ordered In0.25Ga0.75N in #8
functional: r2SCAN meta-GGA
binding energy Eb of the Frohlich hole polaron: 86 meV
electron Fröhlich polaron binding energy: 30 meV

Ti3WP6O24 in #146, fluorine incorporated on the oxygen sublattice (F_O), Wyckoff position 9b at (0.02, 0.82, 0.05)
functional: r2SCAN with HSE06 band edges
remark: further charges may be stable
spectral width of the emission at room temperature (h⁺ capture, initial q = 0): 0.72 eV

Hf3GaN2 (0001) in #194
functional: the study of adsorption in HSE06+D4 (starting from r2SCAN's structures)
ΔE_ads of H (HSE06-D4): -1.56 eV
ΔE_ads of N (HSE06-D4): -3.47 eV
E_ads(H) − E_ads(N) (HSE06+D4): 1.91 eV

WYN2 in #62
functional: r2SCAN meta-GGA
reflection dip wavelength λ_dip: 540 nm
dip reflectance: 33 %